Crystal & Space group & Theory & Rms displacement along one axis (N, 0 K) [pm] & Rms displacement along one axis (N, 300 K) [pm] & Rms displacement along one axis (Al, 0 K) [pm] & Rms displacement along one axis (Al, 300 K) [pm] & Rms displacement along one axis (Ga, 0 K) [pm] & Rms displacement along one axis (Ga, 300 K) [pm] \\
\hline
ordered Ga0.5Al0.5N & No. 156 & r2SCAN meta-GGA & 4.8 & 6.0 & 4.2 & 5.7 & 3.5 & 5.7 \\